DFT results

amorphous Ti61Ta28Nb6Ba5 oxide | r2SCAN+rVV10 (remark: a learned potential made the glass) | mass per unit volume 5.31 g/cm^3
monoclinic PtSi2As2 in P21/c, #14 | r2SCAN+rVV10 | theoretical density 7.30 g/cm^3 | cohesion energy 4.63 eV/atom | density of states at the Fermi level 0.118 per eV per atom
tetragonal Ni2PtGa in P4/mmm, #123, non-spin-polarized | r²SCAN | theoretical density 12.76 g/cm^3 | cohesion energy 4.83 eV/atom | density of states at the Fermi level 1.238 per eV per atom
trigonal InGeSe3 in P-31m, #162 | rev-vdW-DF2 | theoretical density 5.45 g/cm^3 | energy relative to competing phases -30 meV/atom
tetragonal ordered Mg0.5Zn0.5Se in P-4m2, #115 | r2SCAN+rVV10 | theoretical density 4.25 g/cm^3 | energy relative to competing phases 27 meV/atom | cohesion energy 3.34 eV/atom
amorphous Zr66Ta34 | r²SCAN (remark: a learned potential made the glass; some cells are partly ordered) | mass per unit volume 9.35 g/cm^3
B6AsP5 in P3m1 | r²SCAN | theoretical density 3.40 g/cm^3 | energy relative to competing phases 30 meV/atom | cohesion energy 5.14 eV/atom
tetragonal Ca2Au3ZnSn4 in P-4m2, #115 | r²SCAN | theoretical density 8.50 g/cm^3
monoclinic La3Pt8Ga3 in C2/m, #12 | r²SCAN | theoretical density 13.26 g/cm^3 | energy relative to competing phases -5 meV/atom | cohesion energy 5.76 eV/atom | density of states at the Fermi level 0.32 per eV per atom
tetragonal BaZrN2 in P4/nmm, #129 | PBEsol | theoretical density 5.99 g/cm^3 | energy relative to competing phases -99 meV/atom
amorphous Hf95Ta5 oxide | r2SCAN+rVV10 (remark: a learned potential made the glass) | density (d) 9.338 g/cm^3 | Young's modulus 140.347 GPa | average number of nearest neighbors per cation 6.348 | average nearest-neighbor bond length 2.097 Å | formation energy per atom (E_form) -3.684 eV/atom
Zn0.48Ga0.38Sn0.14O1.33 glass | r2SCAN+rVV10 (remark: a learned potential made the glass) | density (d) 5.685 g/cm^3 | Young's modulus 107 GPa | average number of nearest neighbors per cation 4.61 | average nearest-neighbor bond length 1.965 Å | formation energy per atom (E_form) -1.78 eV/atom
tetragonal CuAl2AsSe2 in I-4m2, #119 | r²SCAN | theoretical density 4.403 g/cm^3 | average nearest-neighbor distance 2.424 Å | unit-cell edge length a 3.954 Å | c lattice constant 16.91 Å | avg. NN distance at the As site (4 neighbors) 2.438 Å
tetragonal FeNiB in P4/mbm, #127 | r²SCAN | theoretical density 7.83 g/cm^3 | cohesion energy 5.37 eV/atom | density of states at the Fermi level 0.685 per eV per atom
Mg3ZnSe2Te2 in Amm2 | r²SCAN | theoretical density 3.978 g/cm^3 | average nearest-neighbor distance 2.588 Å | unit-cell edge length a 4.322 Å | cell length b 8.708 Å | c lattice constant 12.23 Å | avg. NN distance at the Mg site (4 neighbors) 2.676 Å
orthorhombic CaAu10Al2 in Fmmm, #69 | r²SCAN | theoretical density 14.05 g/cm^3 | energy relative to competing phases 10 meV/atom | cohesion energy 3.68 eV/atom | density of states at the Fermi level 0.27 per eV per atom
amorphous Hf46Ti29Al14Si11 oxide | r2SCAN+rVV10 (remark: a learned potential made the glass) | density (d) 6.478 g/cm^3 | Young's modulus 134.099 GPa | average number of nearest neighbors per cation 5.782 | average nearest-neighbor bond length 1.997 Å | formation energy per atom (E_form) -3.441 eV/atom
triclinic V5O9 in P1, #1 | r2SCAN+U | theoretical density 4.68 g/cm^3 | energy relative to competing phases -1 meV/atom
orthorhombic MnSbS3 in Pnma, #62 | r2SCAN+rVV10 | theoretical density 4.36 g/cm^3
orthorhombic LuNbO3 in Pbcm, #57 | r²SCAN | theoretical density 8.61 g/cm^3 | energy relative to competing phases -44 meV/atom | cohesion energy 7.15 eV/atom
cubic NaRuO2 in Fd-3m, #227 | SCAN | theoretical density 6.14 g/cm^3 | density of states at the Fermi level 0.29 per eV per atom
cubic TiCo in Pm-3m, #221 | PBEsol | theoretical density 6.98 g/cm^3 | energy relative to competing phases -27 meV/atom | density of states at the Fermi level 1.06 per eV per atom
AlSe in P63/mmc | r²SCAN | theoretical density 3.38 g/cm^3 | energy relative to competing phases 3 meV/atom | cohesion energy 3.91 eV/atom
CdB in R-3m | r²SCAN | theoretical density 7.521 g/cm^3 | average nearest-neighbor distance 2.248 Å | unit-cell edge length a 3.154 Å | avg. NN distance at the Cd site (6 neighbors) 2.676 Å